rhombohedral WMo6 in R-3m, No. 166 | r2SCAN | unit-cell volume (hexagonal axes, Z = 3) 329.3 Å³ | volume per atom 15.68 Å³
Pd6Au5Ge in Immm | r2SCAN | volume of the unit cell 385.0 Å³ | number of atoms in the cell 24 | volume per atom 16.04 Å³
monoclinic Ga2Se3S2 in Cm, No. 8 | PET-MAD-S 1.6 (machine-learned potential) | unit cell volume 336.5 Å³ | number of atoms in the cell 14
cubic strontium hafnium sulfide (SrHfS3) in Pm-3m, No. 221 | LAK | cell volume V (5 atoms) 123.8 Å³
tetragonal HfCu4Al3 in P4/mmm, No. 123 | r2SCAN | unit cell volume 110.9 Å³ | number of atoms in the cell 8
trigonal Ta6C2N in P312, No. 149 | PBEsol | conventional cell volume (9 atoms) 120.7 Å³
Cd2SiGePAs3 in P1 | PET-OMat-S (machine-learned potential) | cell volume 197.9 Å³ | number of formula units Z 1
cubic CePt4In in F-43m, No. 216 | MACE-MPA-0 (machine-learned potential) | conventional cell volume (Z = 4) 451.6 Å³